DFT results

Au₄AgIn (#10) by GGA-PBEsol -> unit cell volume 105.2 Å³, number of formula units Z 1, volume per atom 17.54 Å³
Co₃Ga₂Al (#123) by AM05 -> cell volume (Z = 1) 68.10 Å³, volume per atom 11.35 Å³
Nb₂Te₂Se (#12) by r²SCAN -> unit cell volume (20 atoms) 472.8 Å³
FeZn₇ (#225) by r²SCAN (remark: doubtful) -> unit cell volume 436.1 Å³, number of atoms in the cell 32
InScN2 (P3m1) by GGA-PBE -> conventional cell volume 60.82 Å³, number of formula units Z 1, volume per atom 15.21 Å³
SiGe (#164) by PBE+D2 -> unit cell volume 84.00 Å³, number of formula units Z 2
Na₂RaAs₄ (#15) by r²SCAN+rVV10 -> cell volume (Z = 4) 755.4 Å³
SnI₃ (#148) by optPBE-vdW -> cell volume V (hexagonal axes) 1208 Å³, number of atoms in the cell 24, volume per atom 50.35 Å³